Calculated properties

Calculations on Tl<sub>7</sub>Sb<sub>2</sub> (Im-3m) with r²SCAN+rVV10 yield a first-neighbor distance r(Tl–Sb) of 3.22 Å and a distance between nearest thallium atoms of 3.24 Å.
With r²SCAN+U+rVV10 shifted to the HSE06 gap, we obtain for CsYVCl<sub>6</sub> (P312) a real part of the refractive index at 589 nm with the electric field perpendicular to c of 1.68 and a c-axis refractive index at 589 nm of 1.66.
Calculations on conduction electrons in dibismuth trisulfate (Bi<sub>2</sub>(SO<sub>4</sub>)<sub>3</sub>) (R-3) with r²SCAN + spin-orbit coupling yield a thermopower S with 1e+18 carriers/cm³ at 600 K of -702 uV/K, a thermopower S with 1e+19 carriers/cm³ at 600 K of -503 uV/K, a thermopower S with 1e+20 carriers/cm³ at 600 K of -304 uV/K and a thermopower S with 1e+21 carriers/cm³ at 600 K of -99 uV/K.
Calculations on a boron-on-zinc substitution in ZnO (growth conditions most conducive to defect formation) with r²SCAN with HSE06 band edges (remark: further charges may be stable) yield a defect formation enthalpy with the Fermi energy at midgap of -0.25 eV.
Calculations on interstitial H in Ag2SnGeS4 (Pmn21) with r²SCAN with HSE06 band edges (remark: further charges may be stable) yield a transition level ε(-/+) measured from the VBM of 1.27 eV and a transition level ε(-/+) measured down from the CBM of 0.92 eV.
Calculations on Y<sub>4</sub>NiRh<sub>3</sub> (Pmmm) with r²SCAN yield an Y 4d electron count per atom (filled states) of 2.0, a band center ε_4d − E<sub>F</sub> of occupied Y states of -2.44 eV, a Ni 3d electron count per atom (filled states) of 8.9, a band center ε_3d − E<sub>F</sub> of occupied Ni states of -1.74 eV, a Rh 4d electron count per atom (filled states) of 8.4 and a band center ε_4d − E<sub>F</sub> of occupied Rh states of -2.47 eV.
Calculations on Cd substituting for Bi in RhPdBi4 (P4/mmm) (1 in 16) with r²SCAN yield a substitution energy of 0.21 eV.
Calculations on cubic yttrium phosphide (100) on an orthorhombic tetraindium triselenide (010) substrate with r²SCAN+rVV10 (remark: this method failed a lab check: work of separation) yield an interface separation energy of 0.470 J m⁻².
Calculations on Li<sub>2</sub>Ag(11-22) surface (P6/mmm) with GGA-PBEsol (remark: perhaps lowered by a distortion) yield a specific surface energy of 0.74 J m⁻².
With r²SCAN, we obtain for Ta<sub>6</sub>Nb<sub>4</sub>O<sub>7</sub> (P4/mmm) a K<sub>0</sub> of 252 GPa.
Calculations on La3RhPt (P21/m) with r²SCAN yield a reflectance at 450 nm of 44 %, a reflectance at 550 nm of 50 %, a reflectance at 633 nm of 53 % and a reflectance at 650 nm of 54 %.
With r²SCAN, we obtain for barium indium oxide (Ba<sub>2</sub>In<sub>2</sub>O<sub>5</sub>) (Ima2) a mean Ba on-site force constant of 111 N/m, a mean In on-site force constant of 268 N/m and a mean O on-site force constant of 138 N/m.
With GGA-PBEsol, we obtain for ordered AgAlSTe<sub>0.5</sub>Se<sub>0.5</sub> (P1) an atomic volume of 23.6 A^3/atom.
Calculations on ThV<sub>2</sub>Al<sub>20</sub> (Fd-3m) with r²SCAN yield a first-neighbor distance r(V–Al) of 2.56 Å, a distance between nearest aluminum atoms of 2.71 Å and a first-neighbor distance r(Th–Al) of 3.13 Å.
Calculations on the AgZn/zinc oxide (000-1) metal-semiconductor junction with r²SCAN yield an interface energy E<sub>int</sub> of 1.18 J m⁻².
With r²SCAN, we obtain for scandium monogermanide (ScGe) (Cmcm) (at 300 K) a median mean free path of heat-carrying phonons of 39 nm, a median heat-carrier speed of 2.9 km/s and a median lifetime of heat-carrying phonons of 11 ps.
Calculations on Ca<sub>3</sub>Ag<sub>3</sub>Au (R-3) with r²SCAN yield a density of states at the Fermi energy of 0.39 per eV per atom.
Calculations on ordered Mg<sub>2</sub>Ta<sub>0.5</sub>Nb<sub>0.5</sub>N<sub>3</sub> (Cm) (+2.4% biaxial strain in the (100) plane) with r²SCAN yield a lowest zone-centre optic mode frequency (negative when imaginary) of 152.2 cm-1, an average high-frequency dielectric constant of 5.065 and a mean long-wavelength refractive index of 2.251.
With r²SCAN + spin-orbit coupling, we obtain for conduction electrons in trizinc diarsenate (Zn<sub>3</sub>(AsO<sub>4</sub>)<sub>2</sub>) (P2<sub>1</sub>/c) a highest power factor normalised by the relaxation time at 300 K of 2.5 ×10¹⁰ W/(m K² s), a highest power factor normalised by the relaxation time at 600 K of 6.9 ×10¹⁰ W/(m K² s) and a highest power factor normalised by the relaxation time at 900 K of 12 ×10¹⁰ W/(m K² s).
Calculations on Cu<sub>3</sub>OF<sub>5</sub> (P2<sub>1</sub>) with r²SCAN yield a saturation magnetization of 0.24 T and a spin polarization at the Fermi level of -81 %.
Calculations on HgZnS2 (Pna21) (at 300 K) with r²SCAN yield a grain-interior phonon thermal conductivity parallel to a at 100 nm grain size of 0.81 W/(m K), a lattice contribution to the thermal conductivity along b within one grain of size 100 nm of 0.86 W/(m K) and a κ<sub>L</sub> along c in a single 100 nm grain of 0.85 W/(m K).
Calculations on La17Sc6SbO36 (P1) with GGA-PBEsol yield a shear modulus of 42 GPa and a tensile modulus of 114 GPa.
Calculations on AgZn<sub>2</sub>InO<sub>4</sub> (I-42m) (-3% uniaxial strain along [110]) with PET-MAD-S 1.6 (machine-learned potential) yield a lowest zone-centre optic mode frequency (negative when imaginary) of 50.20 cm-1.
Calculations on conduction electrons in ordered Mg<sub>0.2</sub>Hg<sub>0.4</sub>Cd<sub>0.4</sub>Se (I-4m2) with r²SCAN + spin-orbit coupling (remark: The undoped crystal's own electrons and holes change the coefficient by 10 μV/K or more up to 10¹⁸ per cm³ at 900 K, and the second set's often at heavier doping and lower temperature too. Those values hang on the gap, and on giving electrons and holes the same relaxation time. r2SCAN usually makes a gap too narrow. HSE06 gives these bands a gap of 0.87 eV) yield a thermopower S with 1e+18 carriers/cm³ at 900 K of -232 uV/K, a thermopower S with 1e+19 carriers/cm³ at 900 K of -158 uV/K and a thermopower S with 1e+20 carriers/cm³ at 900 K of -56 uV/K.